Computed values

PET-OMAD-S+D3(BJ) (machine-learned potential) gives trigonal HfZrSSe3 in P3m1, No. 156 a volume of the conventional unit cell of 131.9 Å³, a number of formula units Z of 1 and a volume per atom of 21.98 Å³.
SevenNet-0 (machine-learned potential) predicts that orthorhombic W-Ir compound WIr5 in Cmmm, No. 65 has a volume of the unit cell (Z = 2) of 177.5 Å³ and a volume per atom of 14.79 Å³.
r2SCAN meta-GGA predicts that orthorhombic KMgH3 (potassium magnesium hydride) in Cmcm, No. 63 has a cell volume of 371.8 Å³ and a number of formula units Z of 4.
r2SCAN meta-GGA gives tetragonal Li2YScGe2 (lithium yttrium scandium germanide) in P-4m2, No. 115 a unit cell volume (Z = 1) of 113.1 Å³ and a volume per atom of 18.85 Å³.
SevenNet-0 (machine-learned potential) predicts that K2CuAgHf2O6 in Amm2 has a volume of the conventional unit cell (Z = 2) of 402.6 Å³ and a volume per atom of 16.77 Å³.
r2SCAN meta-GGA gives orthorhombic Cu-Al compound CuAl3 in Cmmm, No. 65 a unit cell volume (8 atoms) of 117.3 Å³.
DFT (PBE) predicts that hexagonal TbV6In4Ge2 (terbium vanadium indium germanide) in P6/mmm, No. 191 has a volume of the conventional unit cell (13 atoms) of 231.7 Å³.
MACE-MPA-0 (machine-learned potential) gives Ba2BiTaO6 in C2/m a volume of the unit cell of 326.3 Å³ and a number of atoms in the cell of 20.
r2SCAN meta-GGA predicts that tetragonal Ac-Cd-Al compound AcCd2Al2 in I4/mmm, No. 139 has a unit-cell volume of 242.4 Å³ and a number of formula units Z of 2.
revPBE+D3 gives trigonal Cd2STe in P3m1, No. 156 a volume of the unit cell (4 atoms) of 116.8 Å³.
DFT (PBE) gives Pb2SnTiO6 in P4/mmm a volume of the conventional unit cell of 132.0 Å³ and a number of atoms in the cell of 10.
HSE06 hybrid DFT gives Heusler Pd2ZrSn a unit cell volume of 285.0 Å³, a number of formula units Z of 4 and a volume per atom of 17.81 Å³.
r2SCAN meta-GGA gives tetragonal NaEuIr4P4 (sodium europium iridium phosphide) in P4/mmm, No. 123 a unit cell volume of 169.5 Å³, a number of formula units Z of 1 and a volume per atom of 16.95 Å³.
r2SCAN meta-GGA predicts that LiTaRu2 in Fm-3m has a unit cell volume of 225.7 Å³ and a number of formula units Z of 4.
r2SCAN meta-GGA predicts that monoclinic Fe-Pd-Pt compound Fe2Pd4Pt3 in C2/m, No. 12 has a cell volume (Z = 2) of 262.6 Å³.
DFT (PBEsol) gives triclinic BaLi2GeSSe3 in P1, No. 1 (remark: doubtful: it relaxed to a cell whose proportions differ from the given one's by over 8%) a unit cell volume of 194.8 Å³ and a number of atoms in the cell of 8.
PET-OMat-S (machine-learned potential) gives Li2TaVO6 in C2/m a unit cell volume of 469.0 Å³ and a number of atoms in the cell of 40.
r2SCAN meta-GGA gives monoclinic Ba2LaBiO6 (barium lanthanum bismuth oxide) in P21/c, No. 14 a volume of the conventional unit cell of 341.0 Å³, a number of formula units Z of 2 and a volume per atom of 17.05 Å³.
DFT (PBE) predicts that V3AsN in Cmcm has a volume of the conventional unit cell of 240.0 Å³ and a number of atoms in the cell of 20.
rigid-ion Morse (force field) gives cubic CoZnCr4O8 (cobalt zinc chromium oxide) in F-43m, No. 216 a volume of the unit cell (Z = 4) of 587.0 Å³ and a volume per atom of 10.48 Å³.
HSE06 hybrid DFT predicts that hexagonal KCuTe (potassium copper telluride) in P63/mmc, No. 194 has a unit cell volume (Z = 2) of 175.9 Å³.
EAM (force field) predicts that rhombohedral Al-Cu compound AlCu in R-3m, No. 166 (remark: doubtful: it relaxed to a cell whose proportions differ from the given one's by over 8%) has a unit-cell volume (hexagonal axes, 6 atoms) of 86.50 Å³.
HSE06 hybrid DFT predicts that orthorhombic CoGe2 (cobalt germanide) in Cmce, No. 64 has a volume of the unit cell (24 atoms) of 333.2 Å³ and a volume per atom of 13.88 Å³.
PBE+D3(BJ) predicts that trigonal Hf2TaS5Se in P3m1, No. 156 has a cell volume (Z = 1) of 188.0 Å³.
r2SCAN+rVV10 predicts that Tl5Ag4Te4 in C2/m has a unit cell volume (Z = 2) of 745.9 Å³ and a volume per atom of 28.69 Å³.
r2SCAN meta-GGA gives Hf2Si in P63/mmc a cell volume of 109.2 Å³, a number of formula units Z of 2 and a volume per atom of 18.20 Å³.
PET-OMat-S (machine-learned potential) predicts that orthorhombic InAl3AsP3 in Amm2, No. 38 has a volume of the unit cell of 364.5 Å³ and a number of atoms in the cell of 16.
DFT (PBEsol) predicts that monoclinic GaAl2BN4 in Pm, No. 6 has a conventional cell volume (Z = 1) of 75.49 Å³.
DFT-LDA gives wurtzite InAs in P63mc a cell volume of 109.4 Å³ and a number of formula units Z of 2.
r2SCAN meta-GGA gives triclinic Cu2RuO3 (copper ruthenium oxide) in P-1, No. 2 a unit-cell volume of 272.9 Å³ and a number of atoms in the cell of 24.
optB88-vdW predicts that sillenite Bi12SiO20 has a unit cell volume (Z = 2) of 1055 Å³ and a volume per atom of 15.98 Å³.
r2SCAN+U predicts that MnAl2Sb2(PO4)6 in P21/c has a cell volume (Z = 2) of 861.7 Å³ and a volume per atom of 12.31 Å³.